{"formula": "C14 Laves phase TaFe2", "xc": "r²SCAN+DMFT at 600 K with a fixed double counting", "remark": "with mostly assumed scattering", "paramagnetic DMFT electronic thermal conductivity at 600 K [W/(m·K)]": 17.8}